{"compound": "TiTa2Mo", "space_group": "P42/mmc", "method": "rMS-RPBEl", "remark": "doubtful: it includes the strain energy of another functional's geometry", "configurational energy (Fm-3m ordering taken as zero) [meV per atom]": -8.953}
{"compound": "Cs2LuInI6", "space_group": "P4/mmm", "system": "P4/mmm order with 67% unlike pairs", "method": "SevenNet-l3i5+D3(BJ) (machine-learned potential)", "configurational energy (Fm-3m ordering taken as zero) [meV per atom]": 34.32}